DFT results

trinickel boride [Cmcm, orthorhombic]; r2SCAN; axial strain ε_a (%) at a volume strain of 1%: 0.42; percentage b-axis strain at 1% volumetric strain: 0.22; % change in c per 1% change in cell volume: 0.35
Ga2Ca [Imma, orthorhombic]; r2SCAN; imaginary part of the interband dielectric function at 3 eV: 19; imaginary part of the interband dielectric function at 5 eV: 4.7
ZnRh5Zr2B2 [P4/mbm, tetragonal]; r2SCAN; N_4d(E_F) of Zr in states/(eV·Zr atom): 0.57; N_4d(E_F) of Rh in states/(eV·Rh atom): 0.25; N_3d(E_F) of Zn in states/(eV·Zn atom): 0.008; N_2p(E_F) of B in states/(eV·B atom): 0.11
Pt (111)/PtS (101) stack; r2SCAN+rVV10 with HSE06 band edges (remark: this method failed a lab check: a barrier's change between two metals on one substrate); φ_Bn: 0.782 eV; φ_Bp: 0.784 eV
ScBaLiSe3 [Cmcm, orthorhombic]; r2SCAN + spin-orbit coupling; spin-orbit-induced spin splitting in the valence band: 0.00 meV; linear-in-k valence-band spin-splitting parameter: 0.00 eV Å; conduction-band spin splitting: 0.00 meV; k-linear conduction-band spin-splitting coefficient: 0.00 eV Å
AgYBaSe2S [Cmcm, orthorhombic]; r2SCAN + spin-orbit coupling; spin-orbit split-off energy: 0.20 eV; spin-orbit-induced spin splitting in the valence band: 0.00 meV; linear-in-k valence-band spin-splitting parameter: 0.00 eV Å; conduction-band spin splitting: 0.00 meV; k-linear conduction-band spin-splitting coefficient: 0.00 eV Å
Zr3Se [Pnma], dilute N solute on Se's site; r2SCAN (remark: with a chemical potential of -3.17 eV for the replaced atom); heat of solution ΔH_sol from the pure element: -1.63 eV
In2LiNaTe4 [I-4, tetragonal], strained +1.5% in shear between [001] and [100]; HSE06; computed electronic band gap: 2.16 eV
SiO2–BaO glass (71 mol% SiO2, 29 mol% BaO); r2SCAN with HSE06's shift (remark: a learned potential made the glass); computed Tauc bandgap E_g: 6.213 eV; n(633 nm): 1.600
cesium tetrachloroferrate(III) [Pnma, orthorhombic]; HSE06; computed electronic band gap: 3.70 eV
PdOs15Si16 [R3, rhombohedral]; r2SCAN; atomic volume: 13.5 Å³/atom
ZnW2O4 [Fd-3m, cubic]; LDA; D(E) averaged from about 0.4 eV below to about 0.4 eV above E_F: 0.376 states/eV per atom
AlGaV4N2 [P-6m2, hexagonal]; PET-MAD-S 1.6 (machine-learned potential); atomic volume: 11.3 Å³/atom
YAuOS [Cmme], +2% biaxial strain in the (001) plane; PBEsol; atomic volume: 17.4 Å³/atom
TaV5Mo6 [Immm]; r2SCAN; computed energy gap including spin-orbit interaction: 0.00 eV
AuPt4Ni [P4/mmm, tetragonal]; r2SCAN; DOS(E_F) (with SOC): 0.74 per eV per atom
C10H14O2 [P2_1, monoclinic]; r2SCAN+rVV10; computed min. direct gap: 4.06 eV
Pd2RhRu [R3m, rhombohedral]; r2SCAN; Ru 4d orbital occupancy per atom: 7.1; E_F-referenced center of mass of the occupied Ru 4d partial DOS: -3.23 eV; Rh 4d orbital occupancy per atom: 8.1; E_F-referenced center of mass of the occupied Rh 4d partial DOS: -3.25 eV; Pd 4d orbital occupancy per atom: 9.3; E_F-referenced center of mass of the occupied Pd 4d partial DOS: -2.88 eV
Ag3YSe3 [R-3, rhombohedral]; r2SCAN + spin-orbit coupling (remark: The undoped crystal's own electrons and holes change the coefficient by 10 μV/K or more up to 10¹⁸ per cm³ at 900 K, and the second set's often at heavier doping and lower temperature too. Those values hang on the gap, and on giving electrons and holes the same relaxation time. r2SCAN usually makes a gap too narrow. HSE06 gives these bands a gap of 1.49 eV); a-axis electrical conductivity per relaxation time σ/τ of the undoped material at 600 K: 0.00014 ×10¹⁸ per Ω m s; a-axis electrical conductivity per relaxation time σ/τ of the undoped material at 900 K: 0.0080 ×10¹⁸ per Ω m s; c-axis electrical conductivity per relaxation time σ/τ of the undoped material at 600 K: 0.00024 ×10¹⁸ per Ω m s; c-axis electrical conductivity per relaxation time σ/τ of the undoped material at 900 K: 0.014 ×10¹⁸ per Ω m s
ZnCdMg2O4 [I-42m, tetragonal]; r2SCAN (remark: signs depend on the cell's orientation); r41 (ionic): -0.69 pm/V; r63 (ionic): -0.53 pm/V
AlTa4GeC2 [P-6m2, hexagonal]; r2SCAN; C11: 310 GPa; C12: 136 GPa; C13: 174 GPa; C33: 316 GPa; C44: 172 GPa
UHgPb2O8 [Pmmm, orthorhombic], (110) face; r2SCAN; specific surface energy: 0.71 J/m^2
Zn4PtPdLa2 [Amm2, orthorhombic]; r2SCAN; real relative permittivity (n² − k²) at 633 nm: -0.93; imaginary part of the dielectric function at 633 nm: 23
AlYSr2S5 [Cmc2_1, orthorhombic]; r2SCAN + spin-orbit coupling; spin-orbit-induced spin splitting in the valence band: 0.00 meV; linear-in-k valence-band spin-splitting parameter: 0.06 eV Å; conduction-band spin splitting: 0.00 meV